DFT results

Formula & Space group & Theory & Result \\
\hline
tetragonal Ga4AsSb3 & I-42m & GGA-PBEsol & conventional cell volume 433.3 Å³; number of formula units Z 2 \\
monoclinic Ni2LaO4 & C2/c & r²SCAN+U & conventional cell volume (Z = 4) 336.3 Å³ \\
trigonal Cu3Ti2Ta2 & P3m1 & mBEEF & conventional cell volume (Z = 1) 100.9 Å³ \\
orthorhombic TiZrPb2O6 & Amm2 & GGA-PBE & conventional cell volume 281.3 Å³; number of atoms in the cell 20 \\
AlB2-type NbB2 & P6/mmm & PET-OMat-S (machine-learned potential) & conventional cell volume (Z = 1) 28.06 Å³ \\
FeScF6 & R-3 & r²SCAN+U & conventional cell volume (hexagonal axes) 336.5 Å³; number of atoms in the cell 24; volume per atom 14.02 Å³ \\
rhombohedral AgErO2 & R-3m & HSE06 hybrid DFT & conventional cell volume (hexagonal axes, 12 atoms) 193.0 Å³; volume per atom 16.08 Å³ \\
tetragonal CoCsCl4 & P4/mmm & r²SCAN+U+rVV10 & conventional cell volume 168.6 Å³; number of formula units Z 1 \\
tetragonal NbPb2O4 & I4/mmm & HSE06 hybrid DFT & conventional cell volume 210.4 Å³; number of atoms in the cell 14 \\
hexagonal BaNaAs & P63/mmc & GGA-PBEsol & conventional cell volume (Z = 2) 179.7 Å³; volume per atom 29.94 Å³ \\
orthorhombic BaCsBr3 & Pnma & r2SCAN meta-GGA & conventional cell volume (20 atoms) 914.4 Å³; volume per atom 45.72 Å³ \\
cubic Ni3LaSi3 & Pm-3n & r2SCAN meta-GGA & conventional cell volume 241.6 Å³; number of atoms in the cell 14 \\